Compound  Space group  Case  experiment  Method  Remark  Result
FeS  P4/nmm  -  -  r2SCAN+D3(BJ)  without LO-TO splitting  ω_max(Γ) 426 cm⁻¹
RhLaBa2  P4/nmm  -  -  r²SCAN  -  resistivity–mean free path product along the worst axis 50.8 ×10⁻¹⁶ Ω m²; spin polarization of the current -30 %
Tl2MgO4  Imma  -  -  r²SCAN  -  E_hull 33 meV atom⁻¹; E_coh 3.84 eV atom⁻¹; density 8.60 g/cc; formation enthalpy with spin-orbit coupling -1.353 eV atom⁻¹
C17H7BrMnNO4  P-1  -  -  r2SCAN+rVV10  -  mean Bader charge on nitrogen atoms -1.32 e; mean Bader charge on hydrogen atoms 0.07 e; mean Bader charge on manganese atoms 1.15 e; mean Bader charge on carbon atoms 0.27 e; mean Bader charge on oxygen atoms -1.21 e; mean Bader charge on bromine atoms -0.08 e
ZnV5  Cmmm  -  -  r²SCAN  -  stiffness matrix element C44 74.2 GPa; stiffness matrix element C55 88.6 GPa; stiffness matrix element C66 58.3 GPa
LaHfAs2  R-3m  -  -  r²SCAN  -  wavelength of the reflectance dip 400 nm; dip reflectance 36 %
monoclinic hafnium oxide  -  nitrogen on the oxygen site paired with a fluorine interstitial (N_O–F_i)  -  PBE0  N_O–F_i(+3) can rearrange into a lower defect; the host may rearrange around N_O–F_i(+3); N_O–F_i(+2) can rearrange into a lower defect; the host may rearrange around N_O–F_i(+2); N_O–F_i can rearrange into a lower defect  (3+/2+) level relative to the valence band maximum 1.88 eV
indium (101) [I4/mmm]/Nb4O5 (201) [P42/nmc] interface  -  -  -  r2SCAN+rVV10  -  work of separation W_sep 1.29 J/m^2; shortest interfacial contact distance 2.26 angstrom; contact potential difference Φ(In) − Φ(Nb4O5) 0.337 eV
IrZrLiGe  F-43m  -  -  PET-OMat-S (machine-learned potential)  -  E_form -0.76 eV atom⁻¹
HfAlScMgO6  R3  -  -  GGA-PBEsol  -  atomic volume 10.7 Å³/atom
RuLaSi2  P21/m  -  -  r²SCAN  -  upper limit of the phonon spectrum 434 cm⁻¹; mean phonon frequency 218 cm⁻¹; θ_D (from mean phonon frequency) 419 K; width of the widest forbidden frequency range between phonon bands 0 cm⁻¹; zero-point energy 40.6 meV atom⁻¹; specific isochoric heat capacity c_v at T = 298 K 0.303 J g⁻¹ K⁻¹
AlB2-type Ga2Ba  -  -  -  MACE-MPA-0 (machine-learned potential)  -  single-crystal elastic constant C44 18.57 GPa; polycrystalline Poisson's ratio ν (Hill average) 0.212; polycrystalline longitudinal sound velocity 3.421 km s⁻¹; speed of sound (shear waves, polycrystal) 2.068 km s⁻¹; θ_D from elastic constants 221.0 K
Mo2W2V7  C2/m  (10-1) facet  -  r²SCAN  -  E_vac − E_F 4.41 eV
AlRbSi  P-6m2  -  -  TASK  doubtful  electron effective mass 0.35 m₀
molybdenum mononitride (11-20) [P63mc]/potassium telluride (111) [Fm-3m] interface  -  -  -  r2SCAN+rVV10  this method failed a lab check: work of separation  work of separation W_sep 0.953 J/m^2
InZnRbCl6  P-31c  -  -  r2SCAN+rVV10  -  electric field gradient (EFG) V_zz at rubidium nuclei -3.40 ×10²¹ V/m²; EFG asymmetry (Rb) 0.00; size of the Rb NMR quadrupolar coupling C_Q 11.0 MHz; highest Rb NQR frequency 5.49 MHz; electric field gradient (EFG) V_zz at zinc nuclei -0.061 ×10²¹ V/m²; EFG asymmetry (Zn) 0.00
Cu2MgY  Amm2  -  -  r²SCAN  -  imaginary part of the interband dielectric function at 0.5 eV 75; imaginary part of the interband dielectric function at 0.75 eV 44; imaginary part of the interband dielectric function at 1 eV 29; imaginary part of the interband dielectric function at 1.25 eV 28; imaginary part of the interband dielectric function at 1.5 eV 27; imaginary part of the interband dielectric function at 2 eV 12
SbO5P  C2/c  -  -  HSE  -  theoretical direct band gap 4.84 eV; theoretical fundamental gap including spin–orbit effects 4.84 eV; theoretical minimum direct band gap with spin-orbit coupling 4.84 eV
orthorhombic TiY2O5  -  (001) facet, O-terminated, with Y beneath, from the bulk band edges  -  r²SCAN  -  surface electron affinity χ 2.24 eV
yttrium oxyfluoride (YOF)  Pnma  (100) facet, F-terminated, with Y beneath  -  r²SCAN  -  theoretical band gap at the surface 5.38 eV
Pb2RbCsF6  Pm  -  -  GW (G0W0 from r2SCAN)  -  theoretical E_g 6.55 eV
EuB2S4  P21/c  -  -  HSE  -  theoretical E_g 2.93 eV
ScMn6Ge6  P6/mmm  (10-11) surface  -  RPBE  -  E_vac − E_F 4.39 eV
GdCu2InCr8S16  R3m  -  -  r²SCAN  -  density 4.20 g/cc; E_coh 4.25 eV atom⁻¹
TlNa4I5  Immm  (001) facet, thickness t = 11.5 Å  -  GGA-PBEsol  -  surface electron affinity χ 2.13 eV
SnS2  R-3m  -  -  r2SCAN+rVV10 and r2SCAN  -  centre of the most intense infrared absorption band 209 cm⁻¹; intensity of the strongest infrared line 1105 km/mol; ΣI_IR 1171 km/mol; wavenumber of the highest-lying longitudinal polar phonon 360 cm⁻¹
MgNb4O10  P1  at 600 K  -  r²SCAN  -  cubic-to-harmonic force ratio in percent at classical thermal displacements 21; 4ph percentage of the scattering rate of heat-carrying modes 8; coherence contribution to lattice thermal conductivity in percent 22
SnNi7  P-6m2  -3.6% (0001) biaxial strain  -  SevenNet-0 (machine-learned potential)  -  strain energy 37.48 meV atom⁻¹; average in-plane normal stress (+ tensile, − compressive) -15.62 GPa
rocksalt aluminum nitride  -  -  AlN (P63mc): static permittivity = 8.8 (298 K)  r²SCAN  -  ε(0) 17.9
Ba5AsP7  Cm  -  -  mTASK  -  harmonic mean of the directional hole effective masses 1.022 m₀
Ca4PdAu3  I4/mmm  -  -  r²SCAN  -  Re(ε) at 633 nm -7.1; imaginary permittivity ε″ at 633 nm 8.2
La2SbN  Pnma  -  -  r2SCAN+rVV10  -  electron effective mass along b 0.16 m₀; electron effective mass along the a axis 1.1 m₀; effective electron mass in the c direction 6.2 m₀